Simulation summary

Compound & Symmetry & Functional & Result \\
\hline
Fe$_{2}$TeO$_{6}$ & P4$_{2}$/mnm & r2SCAN+rVV10 & unit-cell volume 192.1 Å³; number of formula units Z 2 \\
NaAlSiSe$_{4}$ & I-4 & vdW-DF2 & unit-cell volume 408.3 Å³; number of formula units Z 2; volume per atom 29.16 Å³ \\
Ta$_{3}$HfC$_{4}$ & Pmmm & DFT (r2SCAN) & cell volume (8 atoms) 91.19 Å³ \\
LaLiF$_{4}$ & P4/mmm & DFT-PBEsol & volume of the conventional unit cell 83.14 Å³; number of formula units Z 1; volume per atom 13.86 Å³ \\
CaZn$_{2}$ & Imma & OFR2 & unit cell volume 240.0 Å³; number of formula units Z 4 \\
CdHg$_{3}$S$_{4}$ & Pmm2 & hybrid DFT (HSE06) & unit-cell volume 207.6 Å³; number of atoms in the cell 8 \\
Y$_{2}$MnS$_{4}$ & Cmc2$_{1}$ & hybrid DFT (HSE06) & cell volume V 604.2 Å³; number of formula units Z 4 \\
Sr$_{4}$RhSn$_{2}$O$_{10}$ & P2$_{1}$/c & DFT (r2SCAN) & volume of the conventional unit cell (34 atoms) 461.7 Å³ \\
MgSc$_{3}$Pd$_{2}$ & P4/mmm & DFT-PBEsol & volume of the conventional unit cell 113.9 Å³; number of atoms in the cell 6; volume per atom 18.98 Å³ \\
Mg3NiAu2 & P4/mmm & DFT-PBEsol & cell volume V 96.41 Å³; number of atoms in the cell 6 \\
LaYMg5Cd & P4/mmm & hybrid DFT (HSE06) & conventional cell volume 198.8 Å³; number of formula units Z 1 \\
UCo$_{2}$Ni$_{2}$In & Imm2 & DFT (r2SCAN) & unit cell volume 165.1 Å³; number of formula units Z 2 \\
TiCoCuSn & F-43m & PET-OMat-S (machine-learned potential) & unit-cell volume (16 atoms) 232.3 Å³ \\
Na$_{2}$AlGaSSe$_{3}$ & P1 & DFT-PBEsol & volume of the unit cell 199.8 Å³; number of formula units Z 1 \\
MnFe(PO$_{4}$)$_{2}$ & P2$_{1}$/m & r2SCAN+U & unit cell volume 273.4 Å³; number of formula units Z 2 \\
KGdSeS & P2/m & r2SCAN0 & volume of the unit cell 224.9 Å³; number of formula units Z 2; volume per atom 28.12 Å³ \\
Cs2CuSbBr6 & P4/mmm & WC & conventional cell volume 328.3 Å³; number of formula units Z 1 \\
MgHgSn$_{2}$As$_{3}$P & P1 & hybrid DFT (HSE06) & unit-cell volume 217.5 Å³; number of formula units Z 1; volume per atom 27.18 Å³ \\
LaAgSe2 & P212121 & DFT (r2SCAN) & volume of the conventional unit cell 444.1 Å³; number of atoms in the cell 16; volume per atom 27.76 Å³ \\
tetragonal HfO$_{2}$ & - & SevenNet-l3i5 (machine-learned potential) & unit cell volume 67.51 Å³; number of formula units Z 2 \\
RbAuS$_{2}$ & Pmmm & DFT-PBEsol & cell volume (Z = 1) 110.2 Å³; volume per atom 27.55 Å³ \\
MnFeB & C2/m & DFT (r2SCAN) & volume of the conventional unit cell 113.2 Å³; number of formula units Z 4 \\
LaPt$_{2}$InSi & P4/nmm & DFT (r2SCAN) & cell volume 202.6 Å³; number of formula units Z 2 \\
W$_{2}$GaSi$_{3}$ & P4mm & DFT (r2SCAN) & cell volume (6 atoms) 83.16 Å³ \\